Computed values

trigonal ZnB₄N₄ (P31m)
functional: r2SCAN
unit cell volume (Z = 6): 668.5 Å³
volume per atom: 12.38 Å³

defect chalcopyrite ZnGa2Se4 (I-4)
functional: vdW-DF-cx
unit cell volume: 331.5 Å³
number of formula units Z: 2
volume per atom: 23.68 Å³